Formula, Space group, Functional, Result
InTl₃F₆, "Fm3̄m, #225", r2SCAN, density 6.95 g/cm³
C₁₀H₈N₂O₄S, "P1̄, #2", r2SCAN+rVV10, elastic constant (C24) -3.8 GPa; elastic constant (C25) -0.5 GPa; elastic constant (C26) 3.5 GPa; elastic constant (C34) -4.3 GPa; elastic constant (C35) 5.1 GPa; elastic constant (C36) 7.2 GPa